Calculated properties

Within DFT (PBE), Sr2PbTiO6 (No. 99) is found to have a volume of the unit cell (10 atoms) of 150.9 Å³ and a volume per atom of 15.09 Å³.